MACE-MPA-0 (machine-learned potential) run on cubic RuSrO3 finished: cell volume V = 63.10 Å³, number of atoms in the cell = 5
r2SCAN run on Sn2AuInCu2 (P-4m2) finished: volume of the unit cell (Z = 1) = 120.4 Å³